Calculated properties

At the PBEsol+DMFT level, BaMoS3 in Pm-3m, cubic shows a linear specific heat coefficient γ of 8.295 mJ/(mol K²).